According to r²SCAN, LaFeO$_{3}$ (Imma, No. 74) has a crystallographic density D$_{x}$ of 6.668 g/cm3, an average nearest-neighbour interatomic distance of 2.075 Å, a unit cell dimension a of 5.525 Å, a lattice parameter b of 7.833 Å, a length of lattice vector c of 5.587 Å and a mean distance between the iron site and the 6 closest atoms of 2.001 Å. Experiment gives LaFeO3 (orthorhombic, Pnma) a density of 6.63 g/cm³. According to GGA-PBEsol, Ba$_{2}$TiTaO$_{6}$ (Fm$\bar{3}$m, No. 225) has a crystallographic density D$_{x}$ of 7.63 g/cm3, an E$_{hull}$ (compound itself excluded from the hull) of -7 meV/atom and a N(E$_{F}$) of 0.22 per eV per atom. At the r2SCAN+rVV10 level, AgGaTe$_{2}$ (I$\bar{4}$2d, No. 122) shows a crystallographic density D$_{x}$ of 5.96 g/cm3 and an atomization energy per atom of 3.10 eV atom⁻¹. Measurements on it find a density of 6.05 g/cm³ (chalcopyrite, X-ray) and a cohesive energy of 2.81 eV per atom (mass spectrometry). According to r²SCAN, Ca3RuO6 (C2/m) has a crystallographic density D$_{x}$ of 4.066 g/cm3, an average nearest-neighbour interatomic distance of 2.038 Å, a unit cell dimension a of 9.622 Å, a lattice parameter b of 5.695 Å, a length of lattice vector c of 5.682 Å and a ∠(a, c) of the conventional cell of 123.7 °. According to r²SCAN, Bi3Te2S2 (C2/m) has a crystallographic density D$_{x}$ of 6.67 g/cm3, an E$_{hull}$ (compound itself excluded from the hull) of 135 meV/atom and a N(E$_{F}$) of 0.38 per eV per atom. According to GGA-PBEsol, Fe$_{5}$PtPd$_{4}$ (Cmmm, No. 65) has a crystallographic density D$_{x}$ of 11.30 g/cm3, an average nearest-neighbour interatomic distance of 2.641 Å, a unit cell dimension a of 3.777 Å, a lattice parameter b of 18.89 Å, a length of lattice vector c of 3.706 Å and a mean distance between the platinum site and the 12 closest atoms of 2.657 Å. At the rev-vdW-DF2 level, Ge$_{2}$As$_{2}$Se$_{5}$ (P$\bar{3}$m1, No. 164) shows a crystallographic density D$_{x}$ of 5.58 g/cm3 and an E$_{hull}$ (compound itself excluded from the hull) of 8 meV/atom. According to r2SCAN+rVV10, amorphous Ge28Sb14Te34Se24 (remark: a learned potential made the glass) has a dens. of 5.245 g/cm3, an E-modulus of 22.4 GPa, an average coordination number Z of 2.77, an average bond length of 2.653 Å and a per-atom formation energy of -0.0491 eV atom⁻¹. At the r²SCAN level, MoGaB (Cmcm) shows a crystallographic density D$_{x}$ of 8.42 g/cm3, an E$_{hull}$ (compound itself excluded from the hull) of 43 meV/atom, an atomization energy per atom of 5.20 eV atom⁻¹ and a N(E$_{F}$) of 0.23 per eV per atom. According to r2SCAN+rVV10, PtGa$_{2}$Te$_{4}$ (P2$_{1}$/m, No. 11) has a crystallographic density D$_{x}$ of 6.97 g/cm3, an atomization energy per atom of 3.60 eV atom⁻¹ and a N(E$_{F}$) of 0.086 per eV per atom. At the r²SCAN level, Rb2BaTa2O7 (I4/mmm) shows a crystallographic density D$_{x}$ of 7.03 g/cm3, an E$_{hull}$ (compound itself excluded from the hull) of -43 meV/atom and an atomization energy per atom of 6.25 eV atom⁻¹. According to r²SCAN, Ti2TcO6 (C2/m) has a crystallographic density D$_{x}$ of 4.57 g/cm3, an E$_{hull}$ (compound itself excluded from the hull) of 59 meV/atom and an atomization energy per atom of 6.34 eV atom⁻¹. According to r²SCAN, Sr$_{2}$CuNiCoFeN$_{4}$ (I4/mmm, No. 139) has a crystallographic density D$_{x}$ of 5.61 g/cm3, an E$_{hull}$ (compound itself excluded from the hull) of 50 meV/atom, an atomization energy per atom of 4.46 eV atom⁻¹ and a N(E$_{F}$) of 0.24 per eV per atom. At the r2SCAN+rVV10 level, a-Si$_{0.93}$B$_{0.07}$O$_{1.357}$N$_{0.405}$ (remark: a learned potential made the glass) shows a dens. of 2.372 g/cm3, an E-modulus of 91.068 GPa, a cation coordination number (mean) of 3.888, an average bond length of 1.643 Å and a per-atom formation energy of -2.411 eV atom⁻¹. According to r²SCAN, Zr3C2Sb (P63/mmc) has a crystallographic density D$_{x}$ of 7.11 g/cm3, an E$_{hull}$ (compound itself excluded from the hull) of -13 meV/atom, an atomization energy per atom of 6.76 eV atom⁻¹ and a N(E$_{F}$) of 0.36 per eV per atom. At the GGA-PBEsol level, WSi$_{2}$ (C2/m, No. 12) shows a crystallographic density D$_{x}$ of 9.95 g/cm3, an E$_{hull}$ (compound itself excluded from the hull) of 35 meV/atom and a N(E$_{F}$) of 0.07 per eV per atom. Experimentally, WSi2 (tetragonal, I4/mmm) has a density of 9.87 g/cm³ (theoretical density). At the r2SCAN+rVV10 level, HfSiF$_{8}$ (P$\bar{4}$2$_{1}$m, No. 113) shows a crystallographic density D$_{x}$ of 3.01 g/cm3, an E$_{hull}$ (compound itself excluded from the hull) of 159 meV/atom and an atomization energy per atom of 5.46 eV atom⁻¹. At the r2SCAN+rVV10 level, a-(HfO$_{2}$)$_{0.54}$(SiO$_{2}$)$_{0.32}$(ZrO$_{2}$)$_{0.14}$ (remark: a learned potential made the glass) shows a dens. of 6.636 g/cm3, an E-modulus of 121.742 GPa, a cation coordination number (mean) of 5.635, an average bond length of 2.006 Å and a per-atom formation energy of -3.439 eV atom⁻¹. At the r2SCAN+rVV10 level, TlTaO$_{3}$ (Pm$\bar{3}$m, No. 221) shows a crystallographic density D$_{x}$ of 10.97 g/cm3, an E$_{hull}$ (compound itself excluded from the hull) of 75 meV/atom and an atomization energy per atom of 6.29 eV atom⁻¹. At the HSE level, Zn$_{5}$In$_{2}$Se$_{8}$ (I$\bar{4}$m2, No. 119) shows a crystallographic density D$_{x}$ of 5.221 g/cm3, an average nearest-neighbour interatomic distance of 2.466 Å, a unit cell dimension a of 8.104 Å, a length of lattice vector c of 11.51 Å and an average distance from the Se site to its first coordination shell of 2.519 Å. According to GGA-PBEsol, TiWN2 (P63/mmc) has a crystallographic density D$_{x}$ of 11.20 g/cm3, an E$_{hull}$ (compound itself excluded from the hull) of 200 meV/atom and a N(E$_{F}$) of 0.58 per eV per atom. At the GGA-PBEsol level, InGaP$_{2}$ (Pmm2, No. 25) shows a crystallographic density D$_{x}$ of 5.556 g/cm3, an average nearest-neighbour interatomic distance of 2.644 Å, a unit cell dimension a of 5.151 Å, a lattice parameter b of 5.157 Å, a length of lattice vector c of 2.774 Å and a mean distance between the phosphorus site and the 6 closest atoms of 2.687 Å. At the r²SCAN level, ThMn$_{2}$Ge$_{2}$ (I4/mmm, No. 139) shows a crystallographic density D$_{x}$ of 8.58 g/cm3, an E$_{hull}$ (compound itself excluded from the hull) of -126 meV/atom, an atomization energy per atom of 4.63 eV atom⁻¹ and a N(E$_{F}$) of 0.26 per eV per atom. According to r²SCAN, Cu12MgAl3S15Cl (R3m) has a crystallographic density D$_{x}$ of 3.94 g/cm3, an E$_{hull}$ (compound itself excluded from the hull) of 39 meV/atom, an atomization energy per atom of 3.92 eV atom⁻¹ and a N(E$_{F}$) of 0.76 per eV per atom.